DFT results

Q: What does DFT-r2SCAN give for orthorhombic YMnSi (space group Pnma)?
A: The unit cell volume (Z = 4) is 230.4 Å³.

Q: What does r2SCAN+D4 give for trigonal Te?
A: The cell volume (3 atoms) is 103.8 Å³.